Simulation summary

According to r2SCAN+U, iron(II) selenate [Cmcm, #63] has a largest altermagnetic band splitting of 0.03 eV, an average altermagnetic spin splitting of 0.008 eV and an energy of the lowest non-altermagnetic order relative to the lowest altermagnetic order of 3.1 meV per magnetic atom.

According to r2SCAN+U, cobalt(II) bromide [I-42d, #122] has a largest altermagnetic band splitting of 0.23 eV and an energy of the lowest non-altermagnetic order relative to the lowest altermagnetic order of 5.8 meV per magnetic atom.

According to r2SCAN+U+rVV10, thallium manganese chloride [Pnma, #62] has a largest altermagnetic band splitting of 0.13 eV, an average altermagnetic spin splitting of 0.012 eV and an energy of the lowest non-altermagnetic order relative to the lowest altermagnetic order of 5.4 meV per magnetic atom.

According to r2SCAN+U, CoMoO(PO4) [C2/c, #15] has a largest altermagnetic band splitting of 0.57 eV, an average altermagnetic spin splitting of 0.141 eV and an energy of the lowest non-altermagnetic order relative to the lowest altermagnetic order of 12.7 meV per magnetic atom.

According to r2SCAN, KMoF4 [P4/mbm] has a largest altermagnetic band splitting of 0.01 eV and an energy of the lowest non-altermagnetic order relative to the lowest altermagnetic order of -0.2 meV per magnetic atom.

At the r2SCAN level, Fe3IrO6 [Pc] shows a largest altermagnetic band splitting of 0.27 eV, an average altermagnetic spin splitting of 0.043 eV and an energy of the lowest non-altermagnetic order relative to the lowest altermagnetic order of 71.8 meV per magnetic atom.

At the r2SCAN+U level, GaV2O4 [I4_1md, #109] shows a largest altermagnetic band splitting of 0.33 eV and an average altermagnetic spin splitting of 0.049 eV.

According to r2SCAN+U+rVV10, KMnI3 [Pnma, #62] has a largest altermagnetic band splitting of 0.12 eV, an average altermagnetic spin splitting of 0.012 eV and an energy of the lowest non-altermagnetic order relative to the lowest altermagnetic order of 2.2 meV per magnetic atom.

At the r2SCAN+rVV10 level, MnS2 [Pnnm] shows a largest altermagnetic band splitting of 0.44 eV, an average altermagnetic spin splitting of 0.081 eV and an energy of the lowest non-altermagnetic order relative to the lowest altermagnetic order of 28.5 meV per magnetic atom.

At the r2SCAN+rVV10 level, CaMn3Te4 [Fdd2, #43] shows a largest altermagnetic band splitting of 0.42 eV, an average altermagnetic spin splitting of 0.111 eV and an energy of the lowest non-altermagnetic order relative to the lowest altermagnetic order of 25.4 meV per magnetic atom.

At the r2SCAN+U level, Fe2O(AsO4) [Pnma, #62] shows a largest altermagnetic band splitting of 0.06 eV, an average altermagnetic spin splitting of 0.004 eV and an energy of the lowest non-altermagnetic order relative to the lowest altermagnetic order of 15.4 meV per magnetic atom.

At the r2SCAN+U level, LiNbO3-type nickel titanate shows a largest altermagnetic band splitting of 0.19 eV and an energy of the lowest non-altermagnetic order relative to the lowest altermagnetic order of 2.5 meV per magnetic atom.

According to r2SCAN+U, Mg2NiMnO4 [Cc] has a largest altermagnetic band splitting of 0.07 eV and an energy of the lowest non-altermagnetic order relative to the lowest altermagnetic order of 14.9 meV per magnetic atom.